Calculated properties

According to r²SCAN, monoclinic Pd2Pt3Cu4 (space group C2/m, #12) has a bare Drude plasma energy of 4.16 eV, a minimum unscreened plasma energy over polarizations of 3.66 eV, a localized surface plasmon resonance quality factor −ε_1/ε_2 at 633 nm of 0.59, a solar absorptance of an opaque sample of 30 %, a fraction of daylight transmitted by a 10-nm-thick film of 22 % and an energy width ΔE of the hyperbolic window of 0.00 eV.

At the r²SCAN+rVV10 level, Ba2RhCu (space group P63/mmc) shows a bare Drude plasma energy of 2.01 eV, a minimum unscreened plasma energy over polarizations of 1.73 eV, a lowest-energy plasmon of 7.51 eV, a solar absorptance of an opaque sample of 53 %, a fraction of daylight transmitted by a 10-nm-thick film of 36 % and an energy width ΔE of the hyperbolic window of 0.00 eV.

At the r²SCAN level, orthorhombic Ti2NiPt (space group Pmmn, #59) shows a bare Drude plasma energy of 2.85 eV, a minimum unscreened plasma energy over polarizations of 1.90 eV, a lowest-energy plasmon of 12.52 eV, a solar absorptance of an opaque sample of 42 %, a fraction of daylight transmitted by a 10-nm-thick film of 21 % and an energy width ΔE of the hyperbolic window of 0.00 eV.

At the r²SCAN level, monoclinic MgPdZnGa2 (space group P2_1/m, #11) shows a bare Drude plasma energy of 4.84 eV, a minimum unscreened plasma energy over polarizations of 3.28 eV, a lowest-energy plasmon of 13.58 eV, a localized surface plasmon resonance quality factor −ε_1/ε_2 at 633 nm of 0.19, a solar absorptance of an opaque sample of 37 % and a fraction of daylight transmitted by a 10-nm-thick film of 15 %.

According to r²SCAN, tetragonal Ba2MgPt3Ge4 (space group P-4m2, #115) has a bare Drude plasma energy of 4.36 eV, a minimum unscreened plasma energy over polarizations of 3.63 eV, a lowest-energy plasmon of 12.44 eV, a localized surface plasmon resonance quality factor −ε_1/ε_2 at 633 nm of 0.36, a solar absorptance of an opaque sample of 42 % and a fraction of daylight transmitted by a 10-nm-thick film of 39 %.

According to r²SCAN, La2ScIr4Si3 (space group P-4m2) has a bare Drude plasma energy of 3.44 eV, a minimum unscreened plasma energy over polarizations of 3.08 eV, a lowest-energy plasmon of 15.99 eV, a solar absorptance of an opaque sample of 52 %, a fraction of daylight transmitted by a 10-nm-thick film of 30 % and an energy width ΔE of the hyperbolic window of 0.00 eV.

At the r²SCAN level, orthorhombic CaLaMg4Pt2 (space group Amm2, #38) shows a bare Drude plasma energy of 3.24 eV, a minimum unscreened plasma energy over polarizations of 2.29 eV, a lowest-energy plasmon of 10.86 eV, a localized surface plasmon resonance quality factor −ε_1/ε_2 at 633 nm of 0.46, a solar absorptance of an opaque sample of 37 % and a fraction of daylight transmitted by a 10-nm-thick film of 33 %.

According to r²SCAN, Ca5La (space group P4/mmm) has a bare Drude plasma energy of 2.50 eV, a minimum unscreened plasma energy over polarizations of 2.01 eV, a lowest-energy plasmon of 4.28 eV, a transparency bandwidth above the plasmon resonance of 0.00 eV, a localized surface plasmon resonance quality factor −ε_1/ε_2 at 633 nm of 1.4 and a solar absorptance of an opaque sample of 31 %.

At the r²SCAN level, Hf6RhAs2 (space group P-62m) shows a bare Drude plasma energy of 3.67 eV, a minimum unscreened plasma energy over polarizations of 2.20 eV, a lowest-energy plasmon of 18.75 eV, a localized surface plasmon resonance quality factor −ε_1/ε_2 at 633 nm of 0.08, a solar absorptance of an opaque sample of 44 % and a fraction of daylight transmitted by a 10-nm-thick film of 22 %.

At the r²SCAN level, hexagonal TbIr3B2 (space group P6/mmm, #191) shows a bare Drude plasma energy of 4.39 eV, a minimum unscreened plasma energy over polarizations of 3.37 eV, a solar absorptance of an opaque sample of 44 %, a fraction of daylight transmitted by a 10-nm-thick film of 22 % and a mean imaginary part of the interband dielectric function from 800 to 2500 nm of 30.

According to r²SCAN, hexagonal Ba2NiCuAs2 (space group P-6m2, #187) has a bare Drude plasma energy of 2.91 eV, a minimum unscreened plasma energy over polarizations of 0.25 eV, a lowest-energy plasmon of 11.26 eV, a solar absorptance of an opaque sample of 61 %, a fraction of daylight transmitted by a 10-nm-thick film of 45 % and an energy width ΔE of the hyperbolic window of 0.32 eV.

According to r²SCAN, tetragonal SrPt2P2 (space group P4/nmm, #129) has a bare Drude plasma energy of 4.25 eV, a minimum unscreened plasma energy over polarizations of 3.02 eV, a lowest-energy plasmon of 17.20 eV, a localized surface plasmon resonance quality factor −ε_1/ε_2 at 633 nm of 0.40, a solar absorptance of an opaque sample of 45 % and a fraction of daylight transmitted by a 10-nm-thick film of 41 %.

At the r²SCAN level, monoclinic Y2Sc2BCl5 (space group C2/m, #12) shows a bare Drude plasma energy of 2.14 eV, a minimum unscreened plasma energy over polarizations of 0.83 eV, a lowest-energy plasmon of 1.32 eV, a transparency bandwidth above the plasmon resonance of 0.00 eV, a solar absorptance of an opaque sample of 71 % and a fraction of daylight transmitted by a 10-nm-thick film of 55 %.

At the r²SCAN level, tetragonal BaFe2C2 (space group I4/mmm, #139) shows a bare Drude plasma energy of 2.06 eV, a minimum unscreened plasma energy over polarizations of 1.70 eV, a lowest-energy plasmon of 11.57 eV, a localized surface plasmon resonance quality factor −ε_1/ε_2 at 633 nm of 0.22, a solar absorptance of an opaque sample of 54 % and a fraction of daylight transmitted by a 10-nm-thick film of 41 %.

According to r²SCAN, orthorhombic SrMgZnAl2 (space group Imm2, #44) has a bare Drude plasma energy of 5.13 eV, a minimum unscreened plasma energy over polarizations of 4.87 eV, a lowest-energy plasmon of 11.92 eV, a localized surface plasmon resonance quality factor −ε_1/ε_2 at 633 nm of 0.01, a solar absorptance of an opaque sample of 40 % and a fraction of daylight transmitted by a 10-nm-thick film of 20 %.

At the r²SCAN level, tetragonal MnNiPtAl (space group I-4m2, #119) shows a bare Drude plasma energy of 6.44 eV, a minimum unscreened plasma energy over polarizations of 5.43 eV, a lowest-energy plasmon of 16.42 eV, a localized surface plasmon resonance quality factor −ε_1/ε_2 at 633 nm of 0.04, a solar absorptance of an opaque sample of 40 % and a fraction of daylight transmitted by a 10-nm-thick film of 32 %.

According to r²SCAN, tetragonal Y2TiRuSi2 (space group P-4m2, #115) has a bare Drude plasma energy of 3.15 eV, a minimum unscreened plasma energy over polarizations of 2.42 eV, a lowest-energy plasmon of 16.21 eV, a localized surface plasmon resonance quality factor −ε_1/ε_2 at 633 nm of 0.07, a solar absorptance of an opaque sample of 48 % and a fraction of daylight transmitted by a 10-nm-thick film of 33 %.

According to r²SCAN, Ca2MgPd (space group P4/mmm) has a bare Drude plasma energy of 5.40 eV, a minimum unscreened plasma energy over polarizations of 5.31 eV, a lowest-energy plasmon of 9.54 eV, a localized surface plasmon resonance quality factor −ε_1/ε_2 at 633 nm of 1.7, a solar absorptance of an opaque sample of 27 % and a fraction of daylight transmitted by a 10-nm-thick film of 55 %.

At the r²SCAN+rVV10 level, Y6Pt2Te3S (space group C2/m) shows a bare Drude plasma energy of 1.93 eV, a minimum unscreened plasma energy over polarizations of 1.69 eV, a lowest-energy plasmon of 15.11 eV, a solar absorptance of an opaque sample of 61 %, a fraction of daylight transmitted by a 10-nm-thick film of 54 % and an energy width ΔE of the hyperbolic window of 0.00 eV.

At the r²SCAN level, cubic Ti6Sn2C (space group Fm-3m, #225) shows a bare Drude plasma energy of 1.47 eV, a lowest-energy plasmon of 17.50 eV, a solar absorptance of an opaque sample of 48 %, a fraction of daylight transmitted by a 10-nm-thick film of 22 % and a mean imaginary part of the interband dielectric function from 800 to 2500 nm of 37.

At the r²SCAN level, tetragonal LaNiAs2 (space group P4/nmm, #129) shows a bare Drude plasma energy of 3.90 eV, a minimum unscreened plasma energy over polarizations of 1.84 eV, a lowest-energy plasmon of 15.03 eV, a localized surface plasmon resonance quality factor −ε_1/ε_2 at 633 nm of 0.21, a solar absorptance of an opaque sample of 43 % and a fraction of daylight transmitted by a 10-nm-thick film of 36 %.

At the r²SCAN level, orthorhombic Sc6Ag5Au (space group Cmmm, #65) shows a bare Drude plasma energy of 4.62 eV, a minimum unscreened plasma energy over polarizations of 4.48 eV, a lowest-energy plasmon of 11.14 eV, a localized surface plasmon resonance quality factor −ε_1/ε_2 at 633 nm of 0.39, a solar absorptance of an opaque sample of 42 % and a fraction of daylight transmitted by a 10-nm-thick film of 54 %.

At the r²SCAN level, ScMg3Ir8 (space group P3m1) shows a bare Drude plasma energy of 4.01 eV, a minimum unscreened plasma energy over polarizations of 3.41 eV, a lowest-energy plasmon of 16.35 eV, a localized surface plasmon resonance quality factor −ε_1/ε_2 at 633 nm of 0.07, a solar absorptance of an opaque sample of 36 % and a fraction of daylight transmitted by a 10-nm-thick film of 14 %.

At the r²SCAN level, tetragonal Ti5NbSn2 (space group P-4m2, #115) shows a bare Drude plasma energy of 2.70 eV, a lowest-energy plasmon of 16.97 eV, a localized surface plasmon resonance quality factor −ε_1/ε_2 at 633 nm of 0.05, a solar absorptance of an opaque sample of 42 %, a fraction of daylight transmitted by a 10-nm-thick film of 23 % and an energy width ΔE of the hyperbolic window of 0.00 eV.